First-principles data

1. orthorhombic Ga3AlAsSb3 (Pmm2, orthorhombic): DFT-HSE06 mean Al–neighbor distance (4 nearest neighbors) 2.588 Å